Computed values

Within GGA-PBE, NaBi3O4I2 (Cmcm) is found to have a unit cell volume of 892.0 Å³, a number of formula units Z of 4 and a volume per atom of 22.30 Å³.

Within r²SCAN, PrCoH (I41/amd, tetragonal) is found to have a cell volume V (24 atoms) of 412.8 Å³.

beta-sodium aluminate was studied in r2SCANh, where its unit cell volume (16 atoms) equals 194.9 Å³ and its volume per atom equals 12.18 Å³.

ScZrV2P2 (I4mm, tetragonal) was studied in r²SCAN, where its cell volume V equals 184.0 Å³ and its number of atoms in the cell equals 12.

Within r2SCAN+U, RaNi2F6 (P-31m, trigonal) is found to have a unit-cell volume (9 atoms) of 142.3 Å³.

LiBaBr3 (Cmcm, orthorhombic) was studied in r²SCAN, where its unit cell volume (Z = 4) equals 585.0 Å³.

Within HSE06, Li5NBr2 (Immm, orthorhombic) is found to have a cell volume of 274.1 Å³ and a number of formula units Z of 2.

Ti3Ni2In3 (P-62m, hexagonal) was studied in SevenNet-0 (machine-learned potential), where its volume of the conventional unit cell equals 136.7 Å³, its number of formula units Z equals 1 and its volume per atom equals 17.09 Å³.

Within HSE06, Ag2CdSnSe3Te (Cm, monoclinic) is found to have a unit-cell volume (16 atoms) of 473.4 Å³.

Within GGA-PBEsol, LuNi (Pnma, orthorhombic) is found to have a unit cell volume of 143.6 Å³ and a number of formula units Z of 4.

Within AM05, Au2GaAsSe4 (I-4, tetragonal) is found to have a cell volume V (16 atoms) of 410.4 Å³.

RbKSiF6 (F-43m, cubic) was studied in r²SCAN, where its unit-cell volume equals 559.4 Å³ and its number of formula units Z equals 4.

Within GGA-PBE, BaSrHfSnO6 (Pmmm) is found to have a volume of the unit cell of 143.8 Å³ and a number of formula units Z of 1.

Within r2SCAN+rVV10, Bi2WO7 (Pca21, orthorhombic) is found to have a cell volume (80 atoms) of 1134 Å³.

SrSc4Pd5 (P4/mmm, tetragonal) was studied in r²SCAN, where its unit cell volume (10 atoms) equals 192.0 Å³.

Ba3FeNb2O9 (C2/m, monoclinic) was studied in r2SCAN+U, where its unit cell volume (Z = 2) equals 416.4 Å³.